DFT results

monoclinic SrC$_{3}$ (C2/m) / PET-MAD, harmonic, on a structure that the potential relaxed and DFT didn't / lowest optical phonon at Γ (negative if imaginary) by a learned potential 45 cm⁻¹ / highest phonon at Γ without the LO shift by a learned potential 1882 cm⁻¹ / lowest phonon among the waves that double the cell (negative if imaginary) by a learned potential 23 cm⁻¹ / most imaginary phonon (negative, or 0 if there is none) by a learned potential 0 cm⁻¹ / top of the phonon spectrum by a learned potential 1889 cm⁻¹ / mean phonon frequency by a learned potential 497 cm⁻¹